Crystal; Symmetry; Method; Result
CaCuO₁₀Si₄; P4/ncc; r2SCAN+U; "mean Bader effective charge QB of Ca 1.66 e; mean Bader effective charge QB of Cu 1.27 e; mean Bader effective charge QB of Si 3.35 e; mean Bader effective charge QB of O -1.63 e"
C₂₄H₂₈LiN₈PrS₄; I-4; r2SCAN+rVV10; "mean Bader effective charge QB of Li 0.92 e; mean Bader effective charge QB of Pr 2.08 e; mean Bader effective charge QB of C 0.31 e; mean Bader effective charge QB of N -1.33 e; mean Bader effective charge QB of H 0.05 e; mean Bader effective charge QB of S -0.28 e"
Ba2FeWO6; R-3m; r2SCAN+U; "mean Bader effective charge QB of Ba 1.62 e; mean Bader effective charge QB of Fe 1.49 e; mean Bader effective charge QB of W 3.12 e; mean Bader effective charge QB of O -1.31 e"
As₂FeH₆NO₈; P-1; r2SCAN+U; "mean Bader effective charge QB of N -1.31 e; mean Bader effective charge QB of H 0.57 e; mean Bader effective charge QB of Fe 2.04 e; mean Bader effective charge QB of As 2.85 e; mean Bader effective charge QB of O -1.24 e"
Mn₂Nb₃O₁₂V; Pc; r2SCAN+U; "mean Bader effective charge QB of Mn 1.64 e; mean Bader effective charge QB of Nb 2.84 e; mean Bader effective charge QB of V 2.35 e; mean Bader effective charge QB of O -1.18 e"
Ti3TlN; Pm-3m; r2SCAN; "mean Bader effective charge QB of Ti 1.25 e; mean Bader effective charge QB of Tl -1.72 e; mean Bader effective charge QB of N -2.02 e"
BaO₃Sn₂; C2/c; r2SCAN; "mean Bader effective charge QB of Ba 1.60 e; mean Bader effective charge QB of Sn 1.26 e; mean Bader effective charge QB of O -1.37 e"
AcCrO₃; Pm-3m; r2SCAN+U; "mean Bader effective charge QB of Cr 1.86 e; mean Bader effective charge QB of Ac 2.27 e; mean Bader effective charge QB of O -1.38 e"
Bi₃Ca₈Sb₃; C2; r2SCAN+rVV10; "mean Bader effective charge QB of Ca 1.37 e; mean Bader effective charge QB of Bi -1.75 e; mean Bader effective charge QB of Sb -1.91 e"
Ag₄Pd₃; C2/m; r2SCAN; "mean Bader effective charge QB of Pd -0.13 e; mean Bader effective charge QB of Ag 0.10 e"
Ac₂CaO₆Zr; P2₁/c; r2SCAN; "mean Bader effective charge QB of Ca 1.56 e; mean Bader effective charge QB of Ac 2.25 e; mean Bader effective charge QB of Zr 2.61 e; mean Bader effective charge QB of O -1.45 e"
C₁₂H₁₄CuN₄O₅; C2; r2SCAN+rVV10; "mean Bader effective charge QB of Cu 1.19 e; mean Bader effective charge QB of C 0.54 e; mean Bader effective charge QB of O -1.25 e; mean Bader effective charge QB of N -1.34 e; mean Bader effective charge QB of H 0.28 e"
CoFeP; P4/nmm; r2SCAN; "mean Bader effective charge QB of Fe 0.63 e; mean Bader effective charge QB of Co 0.05 e; mean Bader effective charge QB of P -0.69 e"
O₄Sc₄Se₄Ti; C2/m; r2SCAN; "mean Bader effective charge QB of Sc 1.99 e; mean Bader effective charge QB of Ti 1.93 e; mean Bader effective charge QB of O -1.33 e; mean Bader effective charge QB of Se -1.14 e"
Mg₄RhZn₃; P4/mmm; r2SCAN; "mean Bader effective charge QB of Mg 1.56 e; mean Bader effective charge QB of Rh -2.38 e; mean Bader effective charge QB of Zn -1.29 e"
In₂Y₃Zn₉; Immm; r2SCAN; "mean Bader effective charge QB of Y 1.64 e; mean Bader effective charge QB of Zn -0.48 e; mean Bader effective charge QB of In -0.30 e"
Cr₃NiO₆; R3; r2SCAN+U; "mean Bader effective charge QB of Ni 1.35 e; mean Bader effective charge QB of Cr 1.94 e; mean Bader effective charge QB of O -1.19 e"
kappa-phase BRe₄Zr₉; -; r2SCAN; "mean Bader effective charge QB of Zr 0.99 e; mean Bader effective charge QB of Re -1.65 e; mean Bader effective charge QB of B -2.29 e"
PtSn₄; Ccce; r2SCAN; "mean Bader effective charge QB of Pt -1.28 e; mean Bader effective charge QB of Sn 0.32 e"
GeLaNi₂; Pmma; r2SCAN; "mean Bader effective charge QB of La 1.44 e; mean Bader effective charge QB of Ni -0.36 e; mean Bader effective charge QB of Ge -0.72 e"
C₁₆H₂₂CuN₄O₁₀; P-1; r2SCAN+rVV10; "mean Bader effective charge QB of N -1.35 e; mean Bader effective charge QB of H 0.31 e; mean Bader effective charge QB of Cu 1.28 e; mean Bader effective charge QB of C 0.62 e; mean Bader effective charge QB of O -1.25 e"
AgAsCsRb; P2₁/m; r2SCAN+rVV10; "mean Bader effective charge QB of Cs 0.69 e; mean Bader effective charge QB of Rb 0.73 e; mean Bader effective charge QB of Ag -0.23 e; mean Bader effective charge QB of As -1.18 e"
NiCuIn4; I4/mcm; r2SCAN; "mean Bader effective charge QB of Ni -0.50 e; mean Bader effective charge QB of Cu -0.24 e; mean Bader effective charge QB of In 0.18 e"
Y8GeTe3S3; R-3m; r2SCAN+rVV10; "mean Bader effective charge QB of Y 1.54 e; mean Bader effective charge QB of Ge -2.15 e; mean Bader effective charge QB of Te -1.53 e; mean Bader effective charge QB of S -1.85 e"
Na6BaO4; P42/nmc; r2SCAN; "mean Bader effective charge QB of Na 0.83 e; mean Bader effective charge QB of Ba 1.36 e; mean Bader effective charge QB of O -1.58 e"
Al₂Fe₃Si; P-3m1; r2SCAN; "mean Bader effective charge QB of Fe -1.34 e; mean Bader effective charge QB of Al 2.06 e; mean Bader effective charge QB of Si -0.11 e"
In₂LaRh₄Y; P-6m2; r2SCAN; "mean Bader effective charge QB of La 1.45 e; mean Bader effective charge QB of Y 1.72 e; mean Bader effective charge QB of Rh -0.95 e; mean Bader effective charge QB of In 0.32 e"
TmTiGe; P4/nmm; r2SCAN; "mean Bader effective charge QB of Tm 1.44 e; mean Bader effective charge QB of Ti 0.74 e; mean Bader effective charge QB of Ge -2.18 e"
Br₅GaTl₄; I4/mmm; r2SCAN+rVV10; "mean Bader effective charge QB of Tl 0.67 e; mean Bader effective charge QB of Ga 0.67 e; mean Bader effective charge QB of Br -0.67 e"
GaIr₂MgSr₂; Ibam; r2SCAN; "mean Bader effective charge QB of Sr 1.28 e; mean Bader effective charge QB of Mg 1.51 e; mean Bader effective charge QB of Ir -2.25 e; mean Bader effective charge QB of Ga 0.42 e"
Ga₃SnZn₂; Cmcm; r2SCAN; "mean Bader effective charge QB of Zn 0.01 e; mean Bader effective charge QB of Ga -0.03 e; mean Bader effective charge QB of Sn 0.06 e"
CaF₆Sn; Fm-3m; r2SCAN; "mean Bader effective charge QB of Ca 1.73 e; mean Bader effective charge QB of Sn 2.88 e; mean Bader effective charge QB of F -0.77 e"